Simulation summary

YFeO2 [R-3m]
functional: r2SCAN
highest magnetic moment on any atom: 2.67 Bohr magnetons
saturation magnetization: 0.00 T

Cs2BeCo2Se4 [P42/nnm]
functional: r2SCAN
highest magnetic moment on any atom: 2.28 Bohr magnetons
saturation magnetization: 0.00 T
energy advantage of parallel spin alignment over the best alternative arrangement: -113 meV per magnetic atom

FePdCl6 [C2]
functional: r2SCAN+U+rVV10
highest magnetic moment on any atom: 4.02 Bohr magnetons
saturation magnetization: 0.00 T
energy advantage of parallel spin alignment over the best alternative arrangement: -9 meV per magnetic atom

LiCrTcO4 [Imm2]
functional: r2SCAN
highest magnetic moment on any atom: 2.38 Bohr magnetons
saturation magnetization: 0.00 T
energy advantage of parallel spin alignment over the best alternative arrangement: -107 meV per magnetic atom

KNi2AsO6 [P312]
functional: r2SCAN+U
highest magnetic moment on any atom: 1.65 Bohr magnetons
saturation magnetization: 0.00 T
energy advantage of parallel spin alignment over the best alternative arrangement: -5 meV per magnetic atom

Hf3Co4Si4 [Immm]
functional: r2SCAN
highest magnetic moment on any atom: 0.56 Bohr magnetons
saturation magnetization: 0.15 T
modulus of the electron spin polarization P(E_F): 1 %
energy advantage of parallel spin alignment over the best alternative arrangement: 6.8 meV per magnetic atom

CsFeCl4 (cesium tetrachloroferrate(III)) [Cmcm]
functional: r2SCAN+U+rVV10
highest magnetic moment on any atom: 3.96 Bohr magnetons
saturation magnetization: 0.00 T
energy advantage of parallel spin alignment over the best alternative arrangement: -197 meV per magnetic atom

Li2PaSe3 [Immm]
functional: r2SCAN+rVV10
highest magnetic moment on any atom: 0.98 Bohr magnetons
saturation magnetization: 0.00 T

MoNi7 [Fm-3m]
functional: PBE
highest magnetic moment on any atom: 0.74 Bohr magnetons
saturation magnetization: 0.21 T
modulus of the electron spin polarization P(E_F): 26 %
energy advantage of parallel spin alignment over the best alternative arrangement: 20 meV per magnetic atom

LiCrVF6 [P-31c]
functional: HSE06
highest magnetic moment on any atom: 2.48 Bohr magnetons
saturation magnetization: 0.72 T
energy advantage of parallel spin alignment over the best alternative arrangement: 2 meV per magnetic atom

KCr2F6 [P2_1/c]
functional: r2SCAN+U
remark: the magnetic order is undecided
highest magnetic moment on any atom: 3.09 Bohr magnetons
saturation magnetization: 0.65 T
energy advantage of parallel spin alignment over the best alternative arrangement: 1 meV per magnetic atom

Mn(SeO3)2 (manganese(IV) selenite) [P2_1/c]
functional: r2SCAN+U
highest magnetic moment on any atom: 2.62 Bohr magnetons
saturation magnetization: 0.28 T
energy advantage of parallel spin alignment over the best alternative arrangement: 3 meV per magnetic atom

Li2CuCo2O6 [C2/m]
functional: r2SCAN+U
highest magnetic moment on any atom: 0.48 Bohr magnetons
saturation magnetization: 0.00 T
energy advantage of parallel spin alignment over the best alternative arrangement: -2 meV per magnetic atom

RuBe3 [I4/mmm]
functional: r2SCAN
highest magnetic moment on any atom: 0.53 Bohr magnetons
saturation magnetization: 0.00 T
modulus of the electron spin polarization P(E_F): 0.0 %
energy advantage of parallel spin alignment over the best alternative arrangement: -5 meV per magnetic atom

CsTcCl3 [P6_3/mmc]
functional: r2SCAN+rVV10
highest magnetic moment on any atom: 0.19 Bohr magnetons
saturation magnetization: 0.02 T
modulus of the electron spin polarization P(E_F): 90 %
energy advantage of parallel spin alignment over the best alternative arrangement: 17 meV per magnetic atom

Na3GdCl6 [R-3]
functional: PBE
highest magnetic moment on any atom: 6.89 Bohr magnetons
saturation magnetization: 0.29 T
energy advantage of parallel spin alignment over the best alternative arrangement: 0.0 meV per magnetic atom